PdFe4Hf (#216) by r2SCAN → site moments (Hf) -0.46 μB, site moments (Fe) 2.64 μB, site moments (Pd) 0.28 μB
amorphous hafnium aluminum lanthanum zirconium oxide (Al/(Hf+Al+La+Zr) = 0.26, La/(Hf+Al+La+Zr) = 0.15, Zr/(Hf+Al+La+Zr) = 0.13) by r2SCAN+rVV10 (remark: a learned potential made the glass) → density 7.10 g/cm³
interface of Al0.9375Ga0.0625P0.25Sb0.75 with Hg0.3125Zn0.3125Mg0.375Se, coherently strained to (110)-oriented InP by HSE06+SOC (remark: this method failed a lab check: barrier for electrons) → electron barrier from the first layer into the second -0.579 eV
Zr2N (P42/mnm) by MS-PBEl → density of states within about 0.2 eV of the Fermi level 0.477 states/eV per atom